First-principles data

| Compound | Symmetry | Case | Method | Remark | Result |
|---|---|---|---|---|---|
| Ag2SeS | Cm | - | r²SCAN | elastically unstable | crystallographic density Dx 6.55 g/cm3 |
| Hf2AlFeCa3SiO12 | I-42d | - | r2SCAN+U | - | net magnetization 0.0 μ_B/atom |
| Mn3Ge2 | R-3m | - | r²SCAN | - | formation energy -0.1 eV atom⁻¹ |
| Ga7BN8 | Cm | gallium self-interstitial (Ga_i), optimal growth conditions for forming the defect | r2SCAN with HSE06 band edges | further charges may be stable | defect formation energy at mid-gap 2.79 eV |
| Ir2SrO6 | P-31m | - | r²SCAN | - | energy separation to the next valence band of the same spin 0.00 eV |
| Nb3TiO6 (21-34) surface | R-3 | terminated by TiO2 (out of Nb3TiO6) over NbO2 (out of Nb3TiO6), TiNb2O4 (out of Nb3TiO6), Nb3O4 (out of Nb3TiO6) and Nb3TiO6 | r2SCAN+U | - | displacement of surface oxygen atoms away from the middle of the slab 0.00 Å; displacement of surface titanium atoms away from the middle of the slab -0.31 Å |
| NbOI2 | C2 | - | r2SCAN+D4 | - | crystallographic density Dx 5.44 g/cm3; ΔE vs. competing phases -38 meV/atom |
| C5H4BrNO3 | Pna21 | - | r2SCAN+rVV10 | - | energy separation between the two highest valence bands 0.00 eV |
| Dy2O3 | P-3m1 | iron-on-dysprosium substitution | r2SCAN with HSE06 band edges | - | zero-phonon line for electron capture in charge state 0 2.99 eV; reorganisation energy λ for electron capture by a centre of charge 0 1.38 eV; mean phonon energy ħω for electron capture at q = 0 49 meV; S (Huang–Rhys, lower bound) for e⁻ capture at q = 0 28.1; classical electron capture barrier for charge state 0 0.47 eV; emission peak energy for radiative electron capture in charge state 0 1.61 eV |
| SnLi2GeSe4 | Cm | in the Li2SnGeS4 lattice | GGA-PBEsol | - | calculated minimum direct band gap 1.118 eV |
| RuSr2N2 (110) surface | I4/mmm | - | r2SCAN+rVV10 | - | E_surf 0.7 J/m2 |
| CdZnPt8Co2 | I4/mmm | under 10 GPa | GGA-PBEsol | - | wavenumber of the lowest-lying optical phonon at the Brillouin zone centre (negative if imaginary) 63.86 1/cm |
| Ag3BiTe4 | C2/m | - | HSE06 | - | calculated band-gap energy (incl. SOC) 0.00 eV |
| AlCu2Pd5 | Pbam | - | r²SCAN | - | average atomic basin volume of palladium from Bader analysis 16.6 Å^3; average atomic basin volume of copper from Bader analysis 11.1 Å^3; average atomic basin volume of aluminum from Bader analysis 5.6 Å^3 |
| BaIn2As2O7 | R32 | - | r²SCAN | - | crystallographic density Dx 4.32 g/cm3 |
| Al3Cu2Ni (110) surface | P4/mmm | 10.4 Å slab | HSE06 | - | calculated E_gap 0.0 eV |